## ScPt2Ag (P4/mmm, No. 123)
MS-PBEl results
cell volume (4 atoms): 66.89 Å³

## ZrGeSi4N8 (Pm, No. 6)
DFT-PBE results
cell volume: 168.3 Å³
number of formula units Z: 1
volume per atom: 12.02 Å³